Q: What does r²SCAN+rVV10 give for CrSnTe4 in Imma?
A: The cell volume (24 atoms) is 723.4 Å³.

Task: estimate the SevenNet-0 (machine-learned potential) result for PdSe2 in Pa-3.
Answer: cell volume (Z = 4) 243.2 Å³ and volume per atom 20.26 Å³

Task: estimate the r2SCAN meta-GGA result for PdNi3 in C2/m.
Answer: cell volume 94.93 Å³ and number of atoms in the cell 8

Task: estimate the MACE-MPA-0 (machine-learned potential) result for Sb2AlNP2 in P3m1 (remark: doubtful: it relaxed to a cell whose proportions differ from the given one's by over 8%).
Answer: cell volume (Z = 1) 141.9 Å³

Task: estimate the PET-OMat-S+D3(BJ) (machine-learned potential) result for cubic perovskite CsCaBr3.
Answer: cell volume 184.0 Å³ and number of formula units Z 1

Task: estimate the r2SCAN meta-GGA result for MgHfOs2 in Fm-3m.
Answer: cell volume 256.2 Å³ and number of atoms in the cell 16

Task: estimate the r2SCAN meta-GGA result for Co2Mn3TiO8 in C2/m.
Answer: cell volume 302.4 Å³ and number of formula units Z 2

Task: estimate the r2SCAN meta-GGA result for ScZrCN in R3m.
Answer: cell volume (hexagonal axes) 148.3 Å³ and number of formula units Z 3

Q: What does DFT (PBE) give for TiSiC2 in P6_3mc?
A: The cell volume (16 atoms) is 189.9 Å³.

Q: What does r2SCAN meta-GGA give for Mg8RhZn2 in C2/m?
A: The cell volume (22 atoms) is 421.1 Å³ and the volume per atom is 19.14 Å³.

Q: What does PW91 give for C15 ScAl2 in Fd-3m?
A: The cell volume is 438.7 Å³ and the number of formula units Z is 8.

Task: estimate the DFT (PBE) result for AsTaO4 in Cmmm.
Answer: cell volume (12 atoms) 149.6 Å³ and volume per atom 12.46 Å³

Q: What does r2SCAN meta-GGA give for ScCrPt4Ga2 in P4/mmm?
A: The cell volume is 121.4 Å³ and the number of formula units Z is 1.

Q: What does HSEsol give for Ag16BiIn15Se16S16 in C2?
A: The cell volume (Z = 2) is 3283 Å³.

Q: What does HSE06+D3 give for (C2H5ON)(As4O6) in P-1?
A: The cell volume (Z = 2) is 521.4 Å³.

Q: What does r2SCAN meta-GGA give for Ta2TiMo5 in I4/mmm?
A: The cell volume is 257.8 Å³ and the number of formula units Z is 2.